First-principles data

DFT-PBEsol run on Ga1 Li2 Zn1 in F-43m finished: ρ(300 K) for 8 nm × 8 nm wire = 18.6 μΩ·cm
DFT-PBEsol run on Cu2 Ge2 Y1 in I4/mmm finished: ρ(300 K) for 8 nm × 8 nm wire = 30.9 μΩ·cm